DFT results

Sc2Ru3Sn5 (space group I-43m) | r²SCAN | reflectance (450 nm): 49 % | reflectance (550 nm): 52 % | reflectance (633 nm): 47 % | reflectance (650 nm): 48 %
ZrAg2Au (space group I-4m2) | r²SCAN | reflectance (450 nm): 39 % | reflectance (550 nm): 43 % | reflectance (633 nm): 51 % | reflectance (650 nm): 53 %
La2CuGeN (space group P21/m) | r²SCAN | reflectance (450 nm): 36 % | reflectance (550 nm): 33 % | reflectance (633 nm): 35 % | reflectance (650 nm): 35 %
CaYIrAg (space group P4mm) | r²SCAN | reflectance (450 nm): 41 % | reflectance (550 nm): 55 % | reflectance (633 nm): 61 % | reflectance (650 nm): 62 %